Calculated properties

We ran anisotropic Eliashberg theory in r2SCAN on Zr$_7$TaN$_8$ (P6$_3$/mmc, #194) and found that its superconducting temperature by anisotropic Eliashberg theory in r2SCAN is 5.4 K.
We ran anisotropic Eliashberg theory in r2SCAN on LiLaMg$_2$ (P4/nmm, #129) and found that its superconducting temperature by anisotropic Eliashberg theory in r2SCAN is 0.0 K.